Computed values

Ca3Sr intermetallic (Pm-3m, #221) / SCAN / unit cell volume 182.5 Å³ / number of formula units Z 1
Bi2CuO4 (P21/c) / r²SCAN / volume of the unit cell 207.6 Å³ / number of atoms in the cell 14
GeSi5 (P3m1, #156) / Tersoff (force field) / conventional cell volume (6 atoms) 122.6 Å³
Mg2Rh2In intermetallic (Immm, #71) / r²SCAN / volume of the conventional unit cell 177.6 Å³ / number of formula units Z 2
RhNiAl intermetallic (P3m1, #156) / MS-B86bl (remark: doubtful) / cell volume V (6 atoms) 79.23 Å³
strontium scandium copper sulfide (SrScCuS3) (Cmcm, #63) / MACE-MPA-0 (machine-learned potential) / conventional cell volume 484.2 Å³ / number of atoms in the cell 24 / volume per atom 20.18 Å³
As4Ga2GeZn (I-4, #82) / r²SCAN / volume of the unit cell 362.1 Å³ / number of atoms in the cell 16 / volume per atom 22.63 Å³
Mn3Fe2Ni2 intermetallic (Imm2, #44) / GGA-PBEsol (remark: doubtful) / volume of the unit cell (Z = 2) 147.7 Å³
AgLa2OP2 (C2/m, #12) / r2SCAN+D3(BJ) / unit-cell volume 500.3 Å³ / number of formula units Z 4 / volume per atom 20.84 Å³
rock-salt sodium hydride / LDA / conventional cell volume 103.7 Å³ / number of formula units Z 4 / volume per atom 12.97 Å³
magnesium rhodium telluride (MgRhTe) (F-43m, #216) / r²SCAN / unit cell volume (12 atoms) 240.0 Å³
inverse perovskite Ba3OPb / optB88-vdW / conventional cell volume 167.0 Å³ / number of atoms in the cell 5
thallium cerium manganese selenide (Tl2Ce2MnSe6) (C2/m, #12) / r2SCAN+rVV10 / cell volume (Z = 2) 659.6 Å³
AsGaInP3 (P3m1, #156) / r²SCAN / unit cell volume (6 atoms) 136.5 Å³ / volume per atom 22.75 Å³
Li3AuTe2 (R-3c) / r2SCAN+rVV10 / volume of the conventional unit cell (hexagonal axes) 852.8 Å³ / number of atoms in the cell 36 / volume per atom 23.69 Å³
palladium monotelluride (R3m, #160) / r2SCAN+SOC / unit-cell volume (hexagonal axes) 409.6 Å³ / number of atoms in the cell 18 / volume per atom 22.76 Å³